Ca2BiAs (P4/mmm)
functional: r2SCAN+rVV10
hyperbolic bandwidth: 1.78 eV
mean imaginary part of the interband dielectric function from 800 to 2500 nm: 2.3